According to DFT (r2SCAN), Mg₃Hf₂Ni₂ (space group Cmmm, no. 65) has an absorption of a small sphere in water (400 to 700 nm) of 17 μm²/μm³ and an absorption of a small sphere in water (700 to 1350 nm) of 4.2 μm²/μm³.
According to DFT (r2SCAN), LaCoAl₁₁ (space group C2/m, no. 12) has an absorption of a small sphere in water (400 to 700 nm) of 8.9 μm²/μm³ and an absorption of a small sphere in water (700 to 1350 nm) of 2.3 μm²/μm³.